Computed values

| formula | functional | remark | result |
|---|---|---|---|
| HfS2 (0001) [P-3m1] with a HfSiO4 (101) [I41/amd] overlayer | r²SCAN+rVV10 with HSE06 band edges | - | valence band offset ΔEv (positive if lower in HfS2) 0.04 eV; conduction band offset ΔEc (positive if lower in HfS2) 5.48 eV |
| Ca2SiO4 (100) [Pnma] with a Ca2GeO4 (100) [Pnma] overlayer | r²SCAN+rVV10 with HSE06 band edges | - | valence band offset ΔEv (positive if lower in Ca2SiO4) -0.156 eV; conduction band offset ΔEc (positive if lower in Ca2SiO4) -0.633 eV |
| I4/mmm KrF2(112) on Pnma LaInO3(100) | r²SCAN+rVV10 with HSE06 band edges | - | valence band offset ΔEv (positive if lower in LaInO3) -1.55 eV; conduction band offset ΔEc (positive if lower in LaInO3) -1.26 eV |
| I-42d AgGaTe2(103) on I-42d CuInTe2(103), fit 2 | r²SCAN+rVV10 with HSE06 band edges | not checked against measurements | valence band offset ΔEv (positive if lower in CuInTe2) -0.15 eV; conduction band offset ΔEc (positive if lower in CuInTe2) 0.08 eV |
| MoS2 (0001) [R3m] with a Sr2ZnN2 (001) [I4/mmm] overlayer | r²SCAN+rVV10 with HSE06 band edges | - | valence band offset ΔEv (positive if lower in MoS2) 0.666 eV; conduction band offset ΔEc (positive if lower in MoS2) 0.876 eV |
| ZrO2 (100) [Pca21] with a HfZrO4 (001) [P-1] [baddeleyite (001)] overlayer | r²SCAN+rVV10 with HSE06 band edges | - | valence band offset ΔEv (positive if lower in ZrO2) 0.24 eV; conduction band offset ΔEc (positive if lower in ZrO2) 0.10 eV |
| Fd-3m ZnGa2O4(110) on Fm-3m LiH(100) | r²SCAN+rVV10 with HSE06 band edges | - | valence band offset ΔEv (positive if lower in LiH) -1.56 eV; conduction band offset ΔEc (positive if lower in LiH) -1.10 eV |
| Rb2O (110) [Fm-3m] with a PrScO3 (100) [Pnma] overlayer, lattice match 2 | r²SCAN+rVV10 with HSE06 band edges | 4f levels left out | valence band offset ΔEv (positive if lower in Rb2O) -1.93 eV; conduction band offset ΔEc (positive if lower in Rb2O) 1.39 eV |
| Rb2HgO2 (101) [I4/mmm] with a GaN (11-20) [P63mc] overlayer | r²SCAN+rVV10 with HSE06 band edges | - | valence band offset ΔEv (positive if lower in Rb2HgO2) 0.673 eV; conduction band offset ΔEc (positive if lower in Rb2HgO2) 0.479 eV |
| YScO3 (001) [Pnma] with a GaAs (110) [F-43m] overlayer | r²SCAN+rVV10 with HSE06 band edges | - | valence band offset ΔEv (positive if lower in YScO3) 2.65 eV; conduction band offset ΔEc (positive if lower in YScO3) -2.34 eV |
| I4/mcm AgAuF4(100) on Cmcm Ta3N5(110) | r²SCAN+rVV10 with HSE06 band edges | - | valence band offset ΔEv (positive if lower in Ta3N5) -0.634 eV; conduction band offset ΔEc (positive if lower in Ta3N5) -0.569 eV |
| TlI (010) [Cmcm] with a LaOF (100) [P4/nmm] overlayer | r²SCAN+rVV10 with HSE06 band edges | - | valence band offset ΔEv (positive if lower in TlI) -1.90 eV |
| Ba2ZrS4 (001) [I4/mmm] with a BiVO4 (010) [C2/c] overlayer | r²SCAN+rVV10 with HSE06 band edges | - | valence band offset ΔEv (positive if lower in Ba2ZrS4) -1.08 eV; conduction band offset ΔEc (positive if lower in Ba2ZrS4) 0.700 eV |
| La2GeI2 (0001) [R-3m] with a CdO (100) [Fm-3m] overlayer | r²SCAN+rVV10 with HSE06 band edges | - | valence band offset ΔEv (positive if lower in La2GeI2) -0.49 eV; conduction band offset ΔEc (positive if lower in La2GeI2) -0.24 eV |
| P-4m2 InGaP2(100) [zincblende (110)] on P-4m2 Ga2AsP(112) [zincblende (110)], fit 4 | r²SCAN+rVV10 with dielectric-dependent hybrid r²SCAN band edges | not checked against measurements | valence band offset ΔEv (positive if lower in Ga2AsP) -0.16 eV; conduction band offset ΔEc (positive if lower in Ga2AsP) -0.11 eV |
| F-43m ZnSe(100) on Cmc21 BaZnF4(010) | r²SCAN+rVV10 with HSE06 band edges | - | valence band offset ΔEv (positive if lower in BaZnF4) 4.21 eV; conduction band offset ΔEc (positive if lower in BaZnF4) -0.615 eV |